First-principles data

| compound | symmetry | method | remark | result |
|---|---|---|---|---|
| tetragonal BeHgGeSe4 | I-4 | PBEsol+D3(BJ) | - | conventional cell volume (Z = 2) 316.5 Å³ |
| rhombohedral Cu2HN | R3m | r²SCAN | - | unit cell volume (hexagonal axes, 12 atoms) 115.2 Å³ |
| MgLaPd2Ge | I-4m2 | PBEsol | - | volume of the conventional unit cell (10 atoms) 198.9 Å³ |
| Zn3SSe2 | Cmcm | PBE | - | unit cell volume (Z = 4) 665.9 Å³; volume per atom 27.75 Å³ |
| tetragonal Ni2WCu | P4/mmm | rMS-RPBEl | - | volume of the unit cell 48.21 Å³; number of atoms in the cell 4; volume per atom 12.05 Å³ |
| hexagonal GaBC | P-6m2 | MACE-MPA-0 (machine-learned potential) | doubtful: it relaxed to a cell whose proportions differ from the given one's by over 8% | cell volume (Z = 1) 34.86 Å³ |
| orthorhombic Li3Rh6SiGe2 | Immm | HSE06 | - | volume of the unit cell 292.2 Å³; number of atoms in the cell 24 |
| tetragonal RuAl7 | P4/mmm | vdW-DF | - | volume of the conventional unit cell (Z = 1) 127.6 Å³ |
| monoclinic Mg5VO6 | C2/m | PBEsol | - | unit cell volume 225.6 Å³; number of atoms in the cell 24 |
| o-SiP | - | LDA | - | volume of the unit cell 933.6 Å³; number of formula units Z 24 |
| orthorhombic Co4NiSi10 | Immm | PBEsol | - | cell volume V 376.5 Å³; number of atoms in the cell 30 |
| rhombohedral BeSnAs2 | R3m | PBE | - | unit cell volume (hexagonal axes, 12 atoms) 275.4 Å³ |